Simulation summary

At the DFT (r2SCAN) level, Cu2GeSeS2 (space group Cmc21) shows a calculated E_g^dir of 0.48 eV.